Simulation summary

compound	symmetry	functional	result
OsCoBiO6	P312, #149	r2SCAN+U	unit cell volume (Z = 1) 108.1 Å³
CuMgO4H4	P-1, #2	r2SCAN+U+rVV10	unit cell volume 340.4 Å³; number of atoms in the cell 40; volume per atom 8.510 Å³